{"compound": "intermetallic CaMg₂Au₄Ga", "space_group": "R-3m, no. 166", "method": "r2SCAN", "Au–Ga nearest-neighbor distance [Å]": 2.65, "Mg–Au nearest-neighbor distance [Å]": 2.75, "Ca–Au nearest-neighbor distance [Å]": 3.11}
{"compound": "Sr2BeGe2O7", "space_group": "P-421m", "method": "r2SCAN", "Be–O nearest-neighbor distance [Å]": 1.67, "Ge–O nearest-neighbor distance [Å]": 1.72, "Sr–O nearest-neighbor distance [Å]": 2.46}